Simulation summary

1. AgRh3 (P4/mmm): MACE-MPA-0 (machine-learned potential) lowest optical phonon at the zone centre (negative if imaginary) 84.15 cm⁻¹
2. B32 InNa, (001) biaxial strain, ε = +2.4%: MACE-MPA-0 (machine-learned potential) lowest optical phonon at the zone centre (negative if imaginary) 86.71 cm⁻¹
3. NbP (I41md), at 7.5 GPa: MACE-MPA-0 (machine-learned potential) lowest optical phonon at the zone centre (negative if imaginary) 152.1 cm⁻¹
4. omeiite (OsAs2) (Pnnm): PBEsol lowest optical phonon at the zone centre (negative if imaginary) 129.6 cm⁻¹, mean lattice thermal conductivity at 300 K 31.05 W/(m K), mean lattice thermal conductivity at 300 K with a single isotope of each element 31.46 W/(m K)
5. wurtzite LiF: vdW-DF-cx lowest optical phonon at the zone centre (negative if imaginary) 158.3 cm⁻¹
6. NbTaRuC (P-6m2): PBEsol lowest optical phonon at the zone centre (negative if imaginary) 44.96 cm⁻¹
7. half-Heusler NiHfSi: PBEsol lowest optical phonon at the zone centre (negative if imaginary) 245.5 cm⁻¹, mean lattice thermal conductivity at 300 K 31.89 W/(m K), mean lattice thermal conductivity at 300 K with a single isotope of each element 32.39 W/(m K)
8. HfSiC2 (R3m): MACE-MPA-0 (machine-learned potential) lowest optical phonon at the zone centre (negative if imaginary) 65.96 cm⁻¹
9. WMoC (P3m1): PET-OMat-S (machine-learned potential) lowest optical phonon at the zone centre (negative if imaginary) 158.4 cm⁻¹
10. AlB2-type NbB2, +1% axial strain along [0001] at fixed cross-section: rev-vdW-DF2 lowest optical phonon at the zone centre (negative if imaginary) 409.0 cm⁻¹
11. Al2CuRh (Fm-3m): PBEsol lowest optical phonon at the zone centre (negative if imaginary) 135.0 cm⁻¹, electrons' mean free path at 300 K 9.155 nm
12. hexagonal GaInO3, -0.8% uniaxial deformation along [0001]: PBEsol lowest optical phonon at the zone centre (negative if imaginary) 82.82 cm⁻¹, mean lattice thermal conductivity at 300 K 21.73 W/(m K), lattice thermal conductivity across the c axis at 300 K 22.09 W/(m K), lattice thermal conductivity along the c axis at 300 K 21.02 W/(m K), mean lattice thermal conductivity at 300 K with a single isotope of each element 21.82 W/(m K)